Computed values

Crystal, Space group, Functional, V/N [Å³/atom]
ZrTaSe2Te2, P-3m1, rVV10, 26.9
Pd4NiCuSn2, Pmmm, GGA-PBEsol, 14.8